Calculated properties

We ran DFT-PBE on CsGa₄LiPt₃ (P4/mmm) and found that its unit cell volume (9 atoms) is 199.1 Å³.
We ran r2SCAN+SOC on barium magnesium fluoride (Cmcm) and found that its unit cell volume is 340.8 Å³, its number of formula units Z is 4 and its volume per atom is 14.20 Å³.
When cubic calcium ruthenium trioxide (Pm3̄m) is calculated with DFT-PBE, the conventional cell volume is 60.23 Å³ and the number of atoms in the cell is 5.
We ran DFT-r2SCAN on Ba₃Mo₂Nb₂O₁₂ (P4/mmm) and found that its unit cell volume is 260.5 Å³, its number of atoms in the cell is 19 and its volume per atom is 13.71 Å³.
We ran DFT-PBEsol on BrCsIK (P4mm) and found that its volume of the conventional unit cell (4 atoms) is 186.6 Å³ and its volume per atom is 46.65 Å³.
We ran DFT-r2SCAN on H₇Li₃Pd (R3m) and found that its unit-cell volume (hexagonal axes) is 279.5 Å³ and its number of formula units Z is 3.
When AuCrS₂ (P2/c) is calculated with DFT-HSE06 (remark: not the ground state), the cell volume is 151.2 Å³ and the number of atoms in the cell is 8.
We ran DFT-r2SCAN on PSSe₂Tl (Immm) and found that its cell volume is 556.0 Å³, its number of atoms in the cell is 20 and its volume per atom is 27.80 Å³.
We ran r2SCAN+rVV10 on Cl₃GdI₃Na₃ (R3) and found that its volume of the unit cell (hexagonal axes, Z = 3) is 942.0 Å³.
When MnOSbSm (P4/nmm) is calculated with DFT-r2SCAN, the cell volume is 162.6 Å³ and the number of formula units Z is 2.
When Cu3AsS4 (P-43m) is calculated with DFT-r2SCAN, the unit cell volume is 145.3 Å³ and the number of atoms in the cell is 8.
When Mn₂VZn (P4/mmm) is calculated with SevenNet-l3i5 (machine-learned potential) (remark: doubtful: it relaxed to a cell whose proportions differ from the given one's by over 8%), the conventional cell volume (Z = 1) is 49.79 Å³.